Computed values

ScHfGe4 in Amm2 by the Boltzmann equation for a metal (on r2SCAN's electron-phonon coupling, with PBEsol's spin-orbit correction) => electron MFP at room temperature (r²SCAN, incl. SOC correction if any) 10.5 nm, phonon-limited electrical resistivity at room temperature (r2SCAN, including any spin-orbit correction) 19.42 uOhm cm, ρ(300 K) for 8 nm × 8 nm wire (r2SCAN, SOC-corrected where applicable) 31.1 uOhm cm, Drude relaxation time at room temperature (r2SCAN, with any spin-orbit correction) 13.0 fs, electrical resistivity anisotropy ratio (max/min) 3.09, ρph(300 K) along the most conductive axis 14.06 uOhm cm